Simulation summary

DFT (r2SCAN) run on Ca7Sn16WO32 (P1, No. 1) finished: E_form = -1.97 eV/atom
MS-B86bl run on In3BSb4 (P4/mmm, No. 123) finished: cell volume per atom = 26.2 Å3/atom
hybrid DFT (HSE06) run on magnesium dititanate (Cmcm, No. 63) finished: calculated bandgap energy = 4.67 eV; vs measured: band gap 3.6 eV (298 K)
r²SCAN+U run on Na2ZnNiF6 (P21/c) finished: valence-band separation Ev1 − Ev2 within the VBM spin channel = 0.11 eV
HSE06+D3 run on NaYbP2S6 (P-1, No. 2) finished: magnetic moment per atom = 0.10 Bohr magnetons per atom
DFT-LDA run on In5Ga2Sb7 (I-4m2, No. 119), Bi-on-Sb substitution (site 3 of 4), 1 in 14 finished: ΔE_sub = 0.29 eV
DFT (r2SCAN) run on Y6Al2C (Fm-3m, No. 225) finished: wavelength of the reflectance dip = 500 nm, reflectivity at the dip = 44 %
r²SCAN+rVV10 run on As2TeS (Imm2) finished: E_form = 0.01 eV/atom
r²SCAN+rVV10 run on CsPbGaTe3 (Cmcm, No. 63) finished: zz component of the Cs electric-field-gradient tensor in its principal axis system = 2.88 ×10²¹ V/m², Cs quadrupolar asymmetry parameter ηQ = 0.29, magnitude of CQ(Cs) = 0.239 MHz, frequency of the uppermost Cs NQR line = 0.051 MHz, zz component of the Pb electric-field-gradient tensor in its principal axis system = 6.23 ×10²¹ V/m², Pb quadrupolar asymmetry parameter ηQ = 0.13
DFT (r2SCAN) run on Cd2Ge2AsP3 (C2, No. 5), -1% uniaxial strain along [100] finished: calculated minimum direct band gap = 0.957 eV
DFT-LDA run on K2CdGe (Cmcm, No. 63) finished: E_form = -0.20 eV/atom
DFT (r2SCAN) run on Co3RuIr4 (P4/mmm) finished: interband contribution to ε2 at 3 eV = 16, interband contribution to ε2 at 5 eV = 6.9